{"compound": "nickelic sulfate", "space_group": "R-3", "method": "r2SCAN+U", "hole effective mass in the ab plane [m₀]": 9.4, "effective hole mass along the crystallographic c axis [m₀]": 5.7}
{"compound": "PbTl2Br4", "space_group": "C2/m", "system": "ε_[100] = -3.6%, uniaxial", "method": "DFT (PBEsol)", "electron effective mass [m₀]": 0.25}
{"compound": "Fm-3m Ag (100)/F-43m HfPdSn (110) interface, fit 2", "method": "r2SCAN+rVV10", "remark": "this method failed a lab check: work of separation", "interfacial work of separation [J/m2]": 2.33}
{"compound": "WMnCa2N4", "space_group": "Pmn21", "method": "r2SCAN shifted to the HSE06 gap", "refractive index na at 589 nm": 2.62, "index of refraction along b at a wavelength of 589 nm": 2.45, "real part of the refractive index for E ∥ c at 589 nm": 2.60}